First-principles data

Formula & Space group & Theory & Result \\
\hline
AlZn3GaSe6 & R3m & rVV10 & cell volume V (hexagonal axes) 787.2 Å³; number of atoms in the cell 33; volume per atom 23.86 Å³ \\
RhPt2Si & C2/m, No. 12 & r2SCAN & cell volume V (Z = 4) 228.7 Å³ \\